DD-RSH-CAM predicts that a Li substitutional on Mg (Li(Mg)) in MgSO4 [#63] (remark: further charges may be stable) has an acceptor level (-/0) above E_v of 2.62 eV and an acceptor level (-/0) below E_c of 8.08 eV.

HSE06 gives a F substitutional on S (F(S)) in ordered Sb2Se0.75S2.25 [#2] (crystallographic site 2i, (x, y, z) = (0.06, 0.06, 0.38)) (remark: further charges may be stable) a transition level (-/+) above E_v of 1.33 eV and a transition level (-/+) below E_c of 0.35 eV.